Calculated properties

[r²SCAN] MnFe₅ [No. 123]: rigidity modulus = 49 GPa, E-modulus = 133 GPa
[r²SCAN] Sc2PdSn [P21/m]: 3d orbital population per Sc atom (occupied states) = 1.8, barycentre of the filled part of the Sc 3d band referenced to the Fermi energy = -2.01 eV, 4d orbital population per Pd atom (occupied states) = 9.2, barycentre of the filled part of the Pd 4d band referenced to the Fermi energy = -3.73 eV, 5s orbital population per Sn atom (occupied states) = 1.4, barycentre of the filled part of the Sn 5s band referenced to the Fermi energy = -7.83 eV
[r²SCAN+U] NaPuBr₆ [No. 148]: highest spin moment in any atom-centred sphere = 3.74 Bohr magnetons
[PET-OMat-S (machine-learned potential)] Sr₂Ga₃(100) slab [No. 43], 10.4 Å film: surface energy = 0.54 J/m^2
[r²SCAN+U+rVV10] CsMnPuI6 [P312]: magnitude of the Mn spin magnetic moment with spin-orbit coupling = 4.63 Bohr magnetons, magnitude of the Pu spin magnetic moment with spin-orbit coupling = 4.75 Bohr magnetons
[r²SCAN+U] SrNi₂Sn₂O₇ [No. 139]: 2p orbital population per O atom (occupied states) = 5.2, barycentre of the filled part of the O 2p band referenced to the valence band edge E_v = -2.57 eV
[r²SCAN] β-zirconium monosilicide, Mn substituting for Si, 1 in 12: energy of substitution = 1.84 eV
[r²SCAN] SrPd₄GaSn₂ [No. 166]: unscreened plasma frequency = 5.36 eV, root-mean-square Fermi velocity = 7.28 ×10⁵ m/s, electrical resistivity times electron MFP = 13.1 ×10⁻¹⁶ Ω m², lowest Drude plasma frequency = 3.26 eV, largest intraband plasma frequency = 6.15 eV, resistivity–mean free path product along the best axis = 10.6 ×10⁻¹⁶ Ω m²
[r²SCAN] AuGeSe [No. 29]: unscreened Drude ħω_p = 3.36 eV, lowest of the three principal unscreened plasma energies = 2.86 eV, first (lowest) plasmon energy = 17.10 eV, solar-weighted absorptance of an optically thick sample = 48 %, luminous transmittance of a 10 nm thick film = 22 %, width of the hyperbolic frequency range = 0.00 eV
[r²SCAN shifted to the HSE06 gap] Li3Mn2PaSe6 [C2/m]: refractive index at 589 nm normal to the ab plane = 2.73, refractive index along the b axis at 589 nm = 3.05, a-axis refractive index at 589 nm = 3.06
[PBEsol+DMFT] Mn₅Ir₄ [No. 139], at 6 GPa (remark: not the ground state): calculated bandgap = 0.00 eV
[r²SCAN+rVV10 shifted to the HSE06 gap] Li₃PaSn₂Te₆ [No. 12]: calculated blueshift of the absorption onset from the bandgap = 0.41 eV, absorption threshold for vertical transitions at α = 10 μm⁻¹ = 1.76 eV, absorption coefficient at 589 nm from direct transitions = 14 per μm, limiting efficiency of a 0.5-micrometre-thick solar cell based on the direct absorption spectrum = 22.1 %
[r²SCAN] Mg₂Ga₁₃ [No. 166]: partial DOS of Ga 4s states at E_F per eV and Ga atom = 0.10, partial DOS of Ga 4p states at E_F per eV and Ga atom = 0.33
[r²SCAN+rVV10] cubic LiCl(100) on cubic CsF(100): work of separation W_sep = 0.292 J/m^2, shortest interatomic distance across the interface = 1.77 Å, interfacial dipole = 1.15 eV
[PET-OMAD-S (machine-learned potential)] Sr₂Mg₂SiGe [No. 99], -2.25% uniaxial strain along [110], other dimensions held: frequency of the lowest Γ-point optical mode (negative values denote imaginary frequencies) = 94.65 cm^-1
[BEEF-vdW] Hf₃Nb₂C₃N₂, thin (110)-oriented layer, about 9 Å thick (on the ordered crystal's own axes), with Ge for the outermost C: WF = 4.65 eV